First-principles data

Gd3ZrO (space group P-4m2), -1.5% uniaxial strain along [001] | r2SCAN | calculated energy gap: 0.00 eV
single-layer SnO contacted by NbC (100) | r²SCAN+rVV10 | rigid work of separation: 0.670 J m⁻² | vertical separation d_z at the interface: 2.993 Å | work function Φ of the contact: 3.682 eV | sheet-induced vacuum level shift: -0.193 eV